| Crystal | Space group | Theory | Phonon-limited resistivity at 300 K along the best direction in r2SCAN [μΩ cm] | Ratio of the highest to the lowest resistivity by direction in r2SCAN | Phonon-limited resistivity at 77 K by Ziman's formula in r2SCAN [μΩ cm] | Rise of the phonon-limited resistivity with temperature at 300 K in r2SCAN [% per K] | Drude lifetime of the electrons at 300 K in r2SCAN [fs] | Plasma energy in r2SCAN [eV] |
|---|---|---|---|---|---|---|---|---|
| Ti4GeB4N | R-3m | r2SCAN | 19.51 | 2.13 | 2.07 | 0.443 | 22.9 | 3.00 |